First-principles data

With PET-OMAD-S (machine-learned potential), we obtain for SnAl7 (space group P4/mmm) a volume of the conventional unit cell (Z = 1) of 140.1 Å³.
With PBE, we obtain for RbLaSi4 (space group Pmmm) a cell volume of 165.9 Å³ and a number of formula units Z of 1.
With PBEsol, we obtain for InSiGe₂C₃N (space group Pm, monoclinic) a unit cell volume of 97.83 Å³ and a number of formula units Z of 1.
With r2SCAN, we obtain for Mg₂Ru₃O₈ (space group C2/m, monoclinic) a unit cell volume (Z = 2) of 287.0 Å³.
Calculations on In₄TeSe₂S (space group P3m1, trigonal) with r2SCAN+rVV10 yield a volume of the conventional unit cell of 241.1 Å³ and a number of formula units Z of 1.
Calculations on ZrNb₂C₃ (space group P-3m1, trigonal) with PBE yield a unit cell volume (Z = 1) of 71.52 Å³.
With PBEsol, we obtain for Zr₈Ge₈Sb₂AsTe₅ (space group Cmm2, orthorhombic) a unit cell volume of 987.8 Å³ and a number of formula units Z of 2.
Calculations on WNbSi₂ (space group Pmc2₁, orthorhombic) with PBE yield a unit-cell volume of 119.8 Å³ and a number of formula units Z of 2.
Calculations on ZrCu2In (space group Fm-3m) with LDA yield a unit cell volume of 246.4 Å³ and a number of atoms in the cell of 16.
Calculations on CdZn₃Se₄ (space group I-42m, tetragonal) with r2SCAN+rVV10 yield a unit cell volume (16 atoms) of 380.6 Å³ and a volume per atom of 23.79 Å³.
Calculations on SnSi₂O₆ (space group C222, orthorhombic) with MACE-MPA-0 (machine-learned potential) yield a unit cell volume (Z = 2) of 296.8 Å³.
With r2SCAN+rVV10, we obtain for RbSbS₃ (space group P2₁, monoclinic) a unit cell volume of 293.7 Å³ and a number of formula units Z of 2.
With r2SCAN+U, we obtain for NaV₄O₁₀ (space group P-1, triclinic) a volume of the conventional unit cell of 390.0 Å³ and a number of atoms in the cell of 30.
With HSE06, we obtain for YCuGa₅ (space group P4/mmm, tetragonal) a unit cell volume (7 atoms) of 127.1 Å³.
Calculations on ZrTa₂B₄ (space group Immm, orthorhombic) with r2SCAN yield a cell volume V (Z = 2) of 151.1 Å³ and a volume per atom of 10.79 Å³.
Calculations on Mg2VO4 (space group C2/m) with HISS yield a unit cell volume of 156.3 Å³ and a number of formula units Z of 2.
With r2SCAN+U+rVV10, we obtain for 2H-SrNiO₃ a unit-cell volume of 116.9 Å³, a number of formula units Z of 2 and a volume per atom of 11.69 Å³.
With PBEsol, we obtain for In₂NbBr₆ (space group C2/m, monoclinic) a unit cell volume (Z = 2) of 534.3 Å³ and a volume per atom of 29.69 Å³.
With PBE, we obtain for Fe5Rh4Ir (space group P4/m) a volume of the unit cell (Z = 1) of 136.4 Å³ and a volume per atom of 13.64 Å³.
Calculations on Cd₆B₂C₃O₃ (space group Pmm2, orthorhombic) with MACE-MPA-0 (machine-learned potential) yield a volume of the unit cell (Z = 1) of 209.3 Å³ and a volume per atom of 14.95 Å³.
Calculations on YHgF₃ (space group Pm-3m, cubic) with PBE yield a cell volume V of 90.75 Å³, a number of atoms in the cell of 5 and a volume per atom of 18.15 Å³.
Calculations on GaY2BN4 (space group P3m1) with PBEsol yield a volume of the unit cell of 106.4 Å³ and a number of formula units Z of 1.
Calculations on Pd₄Au₃ (space group C2/m, monoclinic) with PET-OMAD-S (machine-learned potential) yield a unit cell volume of 217.3 Å³ and a number of formula units Z of 2.
With HSE06, we obtain for Sc2AsSb (space group C2/m) a unit cell volume of 181.8 Å³, a number of formula units Z of 2 and a volume per atom of 22.73 Å³.
Calculations on Cd₂HgMgSSe₃ (space group Pm, monoclinic) with LDA yield a unit cell volume (8 atoms) of 209.2 Å³.
With HSE06, we obtain for BaSrCa₂P₂O (space group I4mm, tetragonal) a unit cell volume (14 atoms) of 344.6 Å³.
Calculations on CdZnAsH (space group R-3m, rhombohedral) with MACE-MPA-0 (machine-learned potential) yield a unit cell volume (hexagonal axes) of 415.9 Å³ and a number of atoms in the cell of 24.
With optB88-vdW, we obtain for LiCuS (space group Cmcm) a unit cell volume (Z = 4) of 185.3 Å³.
Calculations on LaAg₄ (space group I4/mmm, tetragonal) with PBEsol yield a conventional cell volume of 210.2 Å³ and a number of atoms in the cell of 10.
With r2SCAN, we obtain for In₂Ti₂O₇ (space group C2/m, monoclinic) a volume of the unit cell (Z = 2) of 301.2 Å³ and a volume per atom of 13.69 Å³.
With PBE, we obtain for Sn2C3Si3 (space group Pm) a cell volume V of 138.4 Å³ and a number of atoms in the cell of 8.
With r2SCAN, we obtain for Co₄NiAg₃ (space group R-3m, rhombohedral) a unit-cell volume (hexagonal axes, Z = 3) of 321.7 Å³.